First-principles data

- LaCmO$_{2}$Br$_{2}$ (space group P4mm, No. 99): r²SCAN+rVV10 Cm 5f electron count per atom (filled states) 7.1, center of gravity of occupied Cm 5f states relative to the valence band edge E$_{v}$ -0.78 eV, O 2p electron count per atom (filled states) 4.7, occupied O 2p band center relative to the valence band maximum -1.89 eV, Br 4p electron count per atom (filled states) 5.4, occupied Br 4p band center relative to the valence band maximum -1.76 eV
- Ni5Ge3 (space group Cmmm): DFT-r2SCAN Ni 3d electron count per atom (filled states) 8.9, centroid of the occupied Ni 3d PDOS (E$_{F}$ = 0) -2.25 eV, Ge 4s electron count per atom (filled states) 1.5, centroid of the occupied Ge 4s PDOS (E$_{F}$ = 0) -10.00 eV, Ge 4p electron count per atom (filled states) 3.0, centroid of the occupied Ge 4p PDOS (E$_{F}$ = 0) -4.94 eV